First-principles data

At the r²SCAN+U level, La2MgNiO6 (R-3) shows a magnetic moment per formula unit of 0.00 μB.
At the SOGGA level, Mn6CN2 (P-31m) (remark: other calculations of this phase find no net moment) shows a magnetic moment per formula unit of 10.60 μB.
At the r2SCAN meta-GGA level, Ca$_{2}$NpF$_{8}$ (I4/mmm) (remark: the magnetic order is undecided) shows a magnetic moment per formula unit of 3.00 μB.
At the r2SCAN meta-GGA level, ScHfN (P-6m2) shows a total magnetic moment per formula unit of 0.00 μB.
According to r2SCAN meta-GGA, Nb$_{3}$Co$_{3}$N (Fd-3m) has a total spin moment of 4.82 μB/formula unit.
According to HSE06 hybrid DFT, VSnS$_{4}$ (P2$_{1}$/c) (remark: another spin order may be lower) has a M$_{tot}$ per f.u. of 1.38 μ_B.
According to r2SCAN meta-GGA, LiFe$_{4}$N$_{4}$ (I4/m) has a magnetic moment of 0.00 μB per formula unit.
At the r2SCAN meta-GGA level, MoIr$_{2}$CuAl$_{4}$ (P4mm) (remark: another spin order may be lower) shows a total magnetic moment of 0.92 μB per formula unit.
At the DFT (PBEsol) level, CoSeS (Pmn21) shows a magnetic moment per formula unit of 0.20 μB.
According to DFT (PBEsol), VMo$_{3}$Ru$_{4}$ (P-6m2) (remark: another spin order may be lower) has a total magnetic moment of 0.69 μB/formula unit.
According to r2SCAN meta-GGA, TiRuRhIn (R-3m) has a total magnetic moment of 0.00 μB/formula unit.
According to r²SCAN+rVV10, Y$_{3}$MnAu$_{5}$ (R-3) (remark: the magnetic order is undecided) has a magnetic moment per formula unit of 4.15 μB.